Computed values

TlFeVSe3 (P2_1/m)
functional: DFT (r2SCAN)
net magnetization: 0.00 Bohr magnetons per atom

Na5PuO6 (C2/m)
functional: DFT (r2SCAN)
net magnetization: 0.08 Bohr magnetons per atom

Cs2Pd3Se4 (Fmmm), electrons as charge carriers
functional: HSE06 + SOC
(PF/τ)_max (300 K): 22 ×10¹⁰ W/(m K² s)
(PF/τ)_max (600 K): 40 ×10¹⁰ W/(m K² s)
(PF/τ)_max (900 K): 46 ×10¹⁰ W/(m K² s)

Ra3Sb2S8 (P-3m1)
functional: r²SCAN+rVV10
nearest-neighbour Sb–S distance: 2.30 Å
nearest-neighbour Ra–S distance: 3.09 Å

HfS2(0001) on top of LuNbO4(22-1)
functional: r²SCAN+rVV10
work of separation (WoS): 0.594 J/m^2
smallest cross-interface atomic separation: 2.06 Å
interface dipole Δ: 0.657 eV

TiRhIrIn (F-43m)
functional: DFT (r2SCAN)
real relative permittivity (n² − k²) at 633 nm: 9.6
imaginary part of the dielectric function at 633 nm: 22

C7H7CuNO6 (C2/c)
functional: r²SCAN+rVV10 shifted to the HSE06 gap
refractive index n for 589 nm light polarised normal to (001): 1.53
refractive index na at 589 nm: 1.81
refractive index along the b axis at 589 nm: 1.83

MgZrRhGa (F-43m)
functional: DFT (r2SCAN)
Pugh's ductility index (B/G): 3.12
vl: 5.02 km s⁻¹
shear-wave speed cs: 2.38 km s⁻¹
mean sound velocity vm: 2.68 km s⁻¹
Debye temperature: 310 K
minimum lattice thermal conductivity κ_min: 0.82 W m⁻¹ K⁻¹